Calculated properties

According to r2SCAN+rVV10, P4₂/mnm IrO₂ (100) grown on Pnma SrNbO₃ (100) has a work of separation W_sep of 3.91 J/m², a smallest cross-interface atomic separation of 1.93 Å and a work function difference (IrO₂ minus SrNbO₃) of 4.02 eV. At the r2SCAN+rVV10 level, Aea2 Si₂CN₄ (100) grown on P3₁21 GaAsO₄ (011̄2) shows a work of separation W_sep of 2.27 J/m², a smallest cross-interface atomic separation of 1.57 Å and a dipole potential step across the interface of -0.843 eV. According to r2SCAN+rVV10, P6₃/mmc YCuO₂ (112̄2) grown on Fm3̄m PbS (100) has a work of separation W_sep of 1.33 J/m², a smallest cross-interface atomic separation of 2.19 Å and a dipole potential step across the interface of 0.243 eV. At the r2SCAN+rVV10 level, Fm3̄m ScS (100) grown on P4/nmm ZrSiS (001) shows a work of separation W_sep of 1.27 J/m², a smallest cross-interface atomic separation of 2.65 Å and a work function difference (ScS minus ZrSiS) of -1.90 eV. At the r2SCAN+rVV10 level, Fm3̄m LiCl (100) grown on I4̄2d CuGaS₂ (110) shows a work of separation W_sep of 0.34 J/m², a smallest cross-interface atomic separation of 2.41 Å and a dipole potential step across the interface of -0.87 eV. According to r2SCAN+rVV10, I4/mmm OsAl2(001) on Fd-3m MgRh2O4(100) has a work of separation W_sep of 4.34 J/m², a smallest cross-interface atomic separation of 1.70 Å and a dipole potential step across the interface of -1.74 eV. According to r2SCAN+rVV10, I4/m Ti5Te4(100) on P-3m1 PtSe2(0001) has a work of separation W_sep of 0.29 J/m², a smallest cross-interface atomic separation of 2.72 Å and a work function difference (Ti₅Te₄ minus PtSe₂) of -1.19 eV. At the r2SCAN+rVV10 level, Fm3̄m ZrB₁₂ (110) grown on Fm3̄m CoSi₂ (110) shows a work of separation W_sep of 3.81 J/m², a smallest cross-interface atomic separation of 2.06 Å and a work function difference (ZrB₁₂ minus CoSi₂) of 0.126 eV. According to r2SCAN+rVV10, P6₃/m Si₃N₄ (0001) grown on Fm3̄m K₂O (111) has a work of separation W_sep of 3.15 J/m², a smallest cross-interface atomic separation of 1.70 Å and a dipole potential step across the interface of 7.31 eV. According to r2SCAN+rVV10, Pnma PtSi(101) on P21/c LaTaO4(100) (remark: this method failed a lab check: work of separation) has a work of separation W_sep of 0.98 J/m². At the r2SCAN+rVV10 level, Cmc21 BaMgF4(010) on R3m MoS2(0001) shows a work of separation W_sep of 0.31 J/m², a smallest cross-interface atomic separation of 2.98 Å and a dipole potential step across the interface of 0.04 eV. According to r2SCAN+rVV10, P63/mmc InSe(0001) on R-3m Ba2NF(01-12), fit 2 has a work of separation W_sep of 0.487 J/m², a smallest cross-interface atomic separation of 3.59 Å and a dipole potential step across the interface of 2.47 eV. According to r2SCAN+rVV10, Cmcm BaZnOS (011) grown on Fm3̄m RbI (100) has a work of separation W_sep of 0.331 J/m², a smallest cross-interface atomic separation of 2.91 Å and a dipole potential step across the interface of 0.180 eV. At the r2SCAN+rVV10 level, Fm-3m RaF2(110) on F-43m BeSe(110) shows a work of separation W_sep of 0.18 J/m², a smallest cross-interface atomic separation of 3.31 Å and a dipole potential step across the interface of -0.19 eV. According to r2SCAN+rVV10, P6₃/mmc Sc₂O₂S (0001) grown on Fd3̄m Ge (111) has a work of separation W_sep of 0.653 J/m², a smallest cross-interface atomic separation of 2.02 Å and a dipole potential step across the interface of -1.28 eV. According to r2SCAN+rVV10, Fm3̄m Rh (111) grown on Fm3̄m ZrN (100) has a work of separation W_sep of 3.47 J/m², a smallest cross-interface atomic separation of 2.29 Å and a work function difference (Rh minus ZrN) of 3.07 eV.